Simulation summary

crystal, space group, functional, result
rhombohedral PbGeS2, R-3m, HSE06 hybrid DFT, volume of the conventional unit cell (hexagonal axes) 276.1 Å³; number of atoms in the cell 12; volume per atom 23.00 Å³
rhombohedral ordered GeSe0.5Te0.5, R-3m, GGA-PBE, volume of the conventional unit cell (hexagonal axes) 302.1 Å³; number of atoms in the cell 12; volume per atom 25.18 Å³
monoclinic BeMg2S3, Cc, r2SCAN meta-GGA, volume of the conventional unit cell (24 atoms) 470.3 Å³
rhombohedral Ni2YCe2Si2, R-3m, r2SCAN meta-GGA, volume of the conventional unit cell (hexagonal axes) 391.6 Å³; number of formula units Z 3
tetragonal Al2La9BaN8, P4mm, GGA-PBEsol, volume of the conventional unit cell 399.0 Å³; number of atoms in the cell 20
cubic CuRuMo2, Fm-3m, GGA-PBEsol, volume of the conventional unit cell 225.4 Å³; number of atoms in the cell 16; volume per atom 14.09 Å³
Zn8S7Se, Fmm2, DFT-LDA, volume of the conventional unit cell 1154 Å³; number of formula units Z 4
cubic In3La, Pm-3m, PET-OMAD-S (machine-learned potential), volume of the conventional unit cell (4 atoms) 103.9 Å³
orthorhombic Sn2CO6, C222, GGA-PBE, volume of the conventional unit cell 303.6 Å³; number of formula units Z 2
cubic HfTe3O8, Ia-3, PBE0, volume of the conventional unit cell 1497 Å³; number of atoms in the cell 96
tetragonal AlN, P42/mnm, MACE-MPA-0 (machine-learned potential), volume of the conventional unit cell 88.89 Å³; number of atoms in the cell 8; volume per atom 11.11 Å³
tetragonal BeNi2V, P4/mmm, r2SCAN meta-GGA, volume of the conventional unit cell (4 atoms) 40.44 Å³